| Compound | Symmetry | System | Method | Remark | Result |
|---|---|---|---|---|---|
| Li₂PdO₂ | Immm, orthorhombic | - | B3PW91 | - | computed E_g^dir 3.973 eV |
| Sr3Bi2S6 | R-3m | on the lattice of Sr3Bi2Se6 | TASK | doubtful: a control may not isolate what it is meant to, or may not be quite as described | computed E_g^dir 2.415 eV |
| Al₂BP₃ | Imm2, orthorhombic | - | r2SCAN | - | computed E_g^dir 1.490 eV |
| Rb₄SiCN₄ | C2/m, monoclinic | at the lattice parameters of K₄SiCN₄ | PBEsol | - | computed E_g^dir 1.475 eV |
| Ag₃NbSeTe₃ | R3m, rhombohedral | at the lattice parameters of K₃NbSeTe₃ | PBEsol | - | computed E_g^dir 1.071 eV |
| CsRbH2I4 | I422 | - | GW (G0W0@r²SCAN) | - | computed E_g^dir 6.020 eV |
| Cd₃Hg₂Zn₃S₈ | P3m1, trigonal | uniaxially strained by -1.5% along [0001] | HSE06 | - | computed E_g^dir 1.667 eV |
| CsK₅P₂ | P3m1, trigonal | - | HSE06 | - | computed E_g^dir 0.879 eV |
| In₂Al₂PAs₃ | Cm, monoclinic | - | PBEsol | - | computed E_g^dir 0.824 eV |
| GaAlAs₂ | P3m1, trigonal | - | GW (G0W0@PBE) | - | computed E_g^dir 1.529 eV |
| Sn₃Si₂Ge | Imm2, orthorhombic | (001) biaxial strain, ε = -1% | HSE06 | - | computed E_g^dir 0.966 eV; energy relative to the unstrained structure 2.032 meV atom⁻¹; mean biaxial stress (tension positive) -1.173 GPa |
| Na₄HF₃ | Pm3̄m, cubic | - | r2SCAN | - | computed E_g^dir 6.260 eV |